DFT results

We ran vdW-DF2 on Li5Se [P-62m] and found that its unit cell volume is 105.9 Å³, its number of atoms in the cell is 6 and its volume per atom is 17.66 Å³.
We ran r2SCAN on InTaO4 [I41/a] and found that its volume of the unit cell is 274.8 Å³, its number of atoms in the cell is 24 and its volume per atom is 11.45 Å³.
When PbSi$_{5}$N$_{8}$ [R-3m] is calculated with r2SCAN, the conventional cell volume (hexagonal axes, Z = 3) is 394.0 Å³ and the volume per atom is 9.382 Å³.
When AgHg$_{4}$SbSe$_{3}$ [P-43m] is calculated with r²SCAN+rVV10, the volume of the unit cell is 256.5 Å³ and the number of atoms in the cell is 9.
When PbZnS2 [P-4m2] is calculated with PET-OMAD-S (machine-learned potential), the unit cell volume is 103.4 Å³ and the number of atoms in the cell is 4.
When Na2CrCl4 [C2/m] is calculated with r²SCAN+rVV10, the unit cell volume (14 atoms) is 329.0 Å³.
We ran PBEsol on Sc$_{6}$Zn$_{4}$CdSi [Cmmm] and found that its conventional cell volume is 439.2 Å³ and its number of atoms in the cell is 24.
When Lu2S3 [R-3m] is calculated with r²SCAN+D3(BJ), the unit cell volume (hexagonal axes, 15 atoms) is 375.1 Å³.
We ran PBEsol on In5As2Sb3 [R3m] and found that its unit cell volume (hexagonal axes, 30 atoms) is 960.7 Å³.
When In$_{2}$Al$_{2}$AsSb$_{3}$ [P-4m2] is calculated with r²SCAN+SOC, the unit cell volume is 244.4 Å³, the number of formula units Z is 1 and the volume per atom is 30.55 Å³.
When Ge2Sb2STe4 [Cm] is calculated with PBE, the conventional cell volume (Z = 2) is 557.0 Å³.
When ZnSe [P6$_{2}$22] is calculated with PET-OMat-S (machine-learned potential), the conventional cell volume is 127.6 Å³, the number of formula units Z is 3 and the volume per atom is 21.27 Å³.
When RuOsSi$_{3}$ [Pbcn] is calculated with r2SCAN, the volume of the conventional unit cell is 555.6 Å³ and the number of atoms in the cell is 40.
We ran r2SCAN on Hf$_{10}$NbAlSb$_{4}$ [I422] and found that its conventional cell volume is 679.7 Å³ and its number of formula units Z is 2.
When Nb$_{3}$Mo$_{4}$Cu [I4/mmm] is calculated with MACE-MPA-0 (machine-learned potential), the unit cell volume is 262.4 Å³ and the number of formula units Z is 2.
When Hf2TiC3 [P-3m1] is calculated with MS2, the unit cell volume is 69.43 Å³, the number of atoms in the cell is 6 and the volume per atom is 11.57 Å³.